DFT results

hexagonal Ta<sub>2</sub>AlC(0001)/hexagonal Ni<sub>3</sub>N(0001) interface
functional: r2SCAN+rVV10
work of separation: 5.83 J/m²
shortest distance across: 2.05 Å
contact potential: -0.45 eV

Y3Cu2Ga4 [C2/m]
functional: r²SCAN
plasma frequency: 3.57 eV
rms Fermi velocity: 4.86 ×10⁵ m/s
resistivity times mean free path: 20.0 ×10⁻¹⁶ Ω m²
lowest plasma frequency: 3.18 eV
highest plasma frequency: 4.12 eV
resistivity times mean free path along best axis: 15.1 ×10⁻¹⁶ Ω m²

trigonal Hf<sub>6</sub>FeGe<sub>2</sub> [No. 157], neutral interstitial N atom, 27-atom supercell, referenced to the pure elements
functional: r2SCAN+SOC
remark: doubtful: it includes the strain energy of another functional's geometry
defect formation energy: -2.8 eV

hexagonal Ti<sub>6</sub>ZnSb [No. 187]
functional: r²SCAN
net moment: 0.0 μB per atom

In0.125Al0.875As0.0625P0.9375/GaAs on GaAs(001)
functional: HSE06 + spin-orbit coupling
electron barrier from the first layer into the second: 0.209 eV
hole barrier from the first layer into the second: -0.852 eV
computed first layer's gap: 1.947 eV
computed second layer's gap: 1.304 eV

Rb3CoF6 [P-1]
functional: r2SCAN+U
field gradient Vzz (Co): 23.2 ×10²¹ V/m²
field gradient's asymmetry (Co): 0.12
quadrupole coupling size (Co): 235 MHz
highest NQR line (Co): 50.3 MHz

hexagonal Zr<sub>3</sub>C<sub>2</sub>P [No. 194]
functional: PET-MAD-S 1.6 (machine-learned potential)
lowest optical phonon at the zone centre (negative if imaginary): 80.02 cm⁻¹

Y3Mg3CuAgZn [P-6]
functional: r²SCAN
bulk modulus: 61 GPa

tetragonal ScLa<sub>2</sub> [No. 139]
functional: GGA-PBEsol
volume: 31 Å³ per atom

rocksalt YN [No. 225], T = 600 K
functional: r²SCAN
frequency below which heat is carried (50%): 116 cm-1
frequency below which heat is carried (90%): 323 cm-1

orthorhombic KGaH<sub>4</sub> [No. 62], interstitial Li atom, in equilibrium with the competing phases the host would decompose into
functional: r2SCAN with HSE06 band edges
remark: further charges may be stable
formation energy with Fermi level at valence band top (charge +1): -2.92 eV

rhombohedral Pd<sub>3</sub>Cu<sub>2</sub>In<sub>2</sub> [No. 166], biaxially strained by -1% in the (0001) plane
functional: r²SCAN
lattice constant a: 4.429 Å
lattice constant c: 19.24 Å
density: 10.30 g/cm³
mean distance to the nearest neighbour: 2.610 Å
shortest distance from In to its first shell of neighbours: 2.609 Å
longest distance from In to its first shell of neighbours: 3.292 Å